crystal & space group & system & method & result & measured \\
\hline
Sr2Cu2CoO2S2 & I4/mmm & - & r2SCAN & D$_{calc}$ 5.38 g/cc; energy relative to competing phases 66 meV atom⁻¹; cohesive energy of the solid 4.64 eV atom⁻¹ & - \\
PmNiO$_3$ & Pnma & - & r²SCAN+U & D$_{calc}$ 7.56 g/cc; energy relative to competing phases -36 meV atom⁻¹ & - \\
R-Nb2O5 & C2/m & - & r2SCAN & D$_{calc}$ 4.50 g/cc; energy relative to competing phases 8 meV atom⁻¹; cohesive energy of the solid 6.75 eV atom⁻¹ & Nb2O5 (phase not stated): density = 4.47 g/cm³, cohesive energy = 6.79 eV per atom \\
trigonal Ti$_2$KCO$_2$ & P$\bar{3}$m1 & - & r2SCAN & D$_{calc}$ 4.29 g/cc; energy relative to competing phases 48 meV atom⁻¹; cohesive energy of the solid 6.03 eV atom⁻¹; Fermi-level density of states 0.22 per eV per atom & - \\
Nb3Co3Be2P & P-6 & - & r2SCAN & D$_{calc}$ 7.55 g/cc; cohesive energy of the solid 5.42 eV atom⁻¹; Fermi-level density of states 0.40 per eV per atom & - \\
kyawthuite (BiSbO4) & C2/c & - & r2SCAN & D$_{calc}$ 8.31 g/cc; cohesive energy of the solid 4.21 eV atom⁻¹ & - \\
nantokite (copper monochloride) & - & - & r2SCAN & D$_{calc}$ 4.28 g/cc; energy relative to competing phases 53 meV atom⁻¹; cohesive energy of the solid 3.15 eV atom⁻¹ & density = 4.14 g/cm³ (nantokite, measured specific gravity), cohesive energy = 143 kcal/mol (four-coordinate structure) \\
PbF4 & P6222 & - & r2SCAN & D$_{calc}$ 7.30 g/cc; cohesive energy of the solid 3.25 eV atom⁻¹ & PbF4 (I4/mmm): density = 6.7 g/cm³ (293 K), cohesive energy = 3.02 eV per atom (heats of formation) \\
LaMnSiH & P4/nmm & - & r2SCAN & D$_{calc}$ 5.36 g/cc; energy relative to competing phases -36 meV atom⁻¹; cohesive energy of the solid 4.25 eV atom⁻¹; Fermi-level density of states 0.02 per eV per atom & - \\
LiRh$_8$ & P$\bar{3}$m1 & no spin & r2SCAN & D$_{calc}$ 11.20 g/cc; cohesive energy of the solid 5.00 eV atom⁻¹; Fermi-level density of states 1.115 per eV per atom & - \\
Sm$_3$NbO$_7$ & Amm2 & - & r2SCAN & D$_{calc}$ 7.09 g/cc; energy relative to competing phases 7 meV atom⁻¹ & - \\
Na$_3$Tl$_4$Bi$_3$ & Cmmm & - & r2SCAN & D$_{calc}$ 8.49 g/cc; energy relative to competing phases 18 meV atom⁻¹; cohesive energy of the solid 2.06 eV atom⁻¹; Fermi-level density of states 0.32 per eV per atom & - \\
K$_2$LuZn$_3$Ge$_3$ & P3m1 & - & r2SCAN & D$_{calc}$ 5.00 g/cc; energy relative to competing phases 50 meV atom⁻¹; cohesive energy of the solid 2.77 eV atom⁻¹; Fermi-level density of states 0.26 per eV per atom & - \\
WO$_2$Cl$_2$ (tungstyl chloride) & Cc & - & r²SCAN+D4 & D$_{calc}$ 4.56 g/cc; energy relative to competing phases -22 meV atom⁻¹ & WO2Cl2 (Immm): density = 4.586 g/cm³ \\
AuSiP & R3m & - & PBE & D$_{calc}$ 6.85 g/cc; energy relative to competing phases -107 meV atom⁻¹; cohesive energy of the solid 3.92 eV atom⁻¹ & - \\
YbCuSb & P6$_3$/mmc & - & r2SCAN & D$_{calc}$ 8.89 g/cc; energy relative to competing phases -24 meV atom⁻¹; cohesive energy of the solid 3.60 eV atom⁻¹ & - \\
Rh2Te & Pnma & - & r2SCAN & D$_{calc}$ 10.95 g/cc; cohesive energy of the solid 4.56 eV atom⁻¹; Fermi-level density of states 0.26 per eV per atom & - \\
LaRh$_2$B$_2$ & I4/mmm & - & r2SCAN & D$_{calc}$ 7.93 g/cc; cohesive energy of the solid 6.16 eV atom⁻¹; Fermi-level density of states 0.30 per eV per atom & - \\
YNi$_5$P$_3$ & Cmcm & - & r2SCAN & D$_{calc}$ 6.82 g/cc; energy relative to competing phases 23 meV atom⁻¹; cohesive energy of the solid 5.00 eV atom⁻¹; Fermi-level density of states 0.53 per eV per atom & - \\
CsAc$_2$CuS$_4$ & Cmcm & - & r2SCAN & D$_{calc}$ 5.48 g/cc; energy relative to competing phases 2 meV atom⁻¹; cohesive energy of the solid 4.86 eV atom⁻¹ & - \\
Hf2Ni3Ge4 & Cmce & - & r2SCAN & D$_{calc}$ 10.51 g/cc; energy relative to competing phases 81 meV atom⁻¹; cohesive energy of the solid 5.20 eV atom⁻¹; Fermi-level density of states 0.42 per eV per atom & - \\
TiMoB4 & Immm & - & r2SCAN & D$_{calc}$ 6.04 g/cc; energy relative to competing phases 42 meV atom⁻¹; cohesive energy of the solid 6.57 eV atom⁻¹; Fermi-level density of states 0.30 per eV per atom & - \\
La$_2$Rh$_2$Pb & P4/mbm & - & r2SCAN & D$_{calc}$ 9.67 g/cc; cohesive energy of the solid 5.09 eV atom⁻¹; Fermi-level density of states 0.56 per eV per atom & - \\
AgHg2AlS4 & I-4 & - & r²SCAN+rVV10 & D$_{calc}$ 5.95 g/cc; cohesive energy of the solid 3.13 eV atom⁻¹ & - \\
α-cristobalite germanium(IV) oxide & P4$_1$2$_1$2 & - & PBEsol & D$_{calc}$ 3.898 g/cc; average nearest-neighbour interatomic distance 1.753 Å; cell parameter a 4.981 Å; c 7.185 Å; average Ge-site bond length (4 nearest neighbors) 1.754 Å & a = 4.99, c = 7.06 Å (α-cristobalite type); GeO2 (phase not stated): density = 4.228 g/cm³ (298 K) \\
Lu$_2$HfO$_4$Br$_2$ & I4/mmm & - & PBE & D$_{calc}$ 7.47 g/cc; energy relative to competing phases 54 meV atom⁻¹; cohesive energy of the solid 6.32 eV atom⁻¹ & - \\
NaAgBiO$_3$ & Pnn2 & - & r2SCAN & D$_{calc}$ 7.07 g/cc; energy relative to competing phases 73 meV atom⁻¹; cohesive energy of the solid 3.47 eV atom⁻¹ & - \\
Tl$_2$ScCrF$_6$ & I4/mmm & - & r²SCAN+U & D$_{calc}$ 6.17 g/cc; energy relative to competing phases 161 meV atom⁻¹ & - \\
Fe$_3$F$_8$ & C2/m & - & r²SCAN+U & D$_{calc}$ 3.70 g/cc; energy relative to competing phases 75 meV atom⁻¹ & - \\
Li$_2$PbO$_2$ & C2/m & - & r2SCAN & D$_{calc}$ 5.94 g/cc; energy relative to competing phases 78 meV atom⁻¹; cohesive energy of the solid 3.94 eV atom⁻¹ & - \\
Ti$_3$Ir$_2$Ga$_3$ & P$\bar{6}$2m & - & r2SCAN & D$_{calc}$ 9.73 g/cc; cohesive energy of the solid 5.32 eV atom⁻¹; Fermi-level density of states 0.26 per eV per atom & - \\
Ba$_2$LuUO$_6$ & Fm$\bar{3}$m & - & r²SCAN+U & D$_{calc}$ 7.98 g/cc & - \\